DFT results

Calculations on InLaMgSr (P4mm) with PBEsol yield a resistivity times mean free path, ρλ (mean over directions) of 27.02 10⁻¹⁶ Ω m², a resistivity times mean free path, ρλ (in the basal plane) of 28.43 10⁻¹⁶ Ω m², a resistivity times mean free path, ρλ (along c) of 24.58 10⁻¹⁶ Ω m², a Poisson's ratio (Hill average) of 0.289, a longitudinal speed of sound in a polycrystal of 3.369 km/s and a transverse speed of sound in a polycrystal of 1.835 km/s.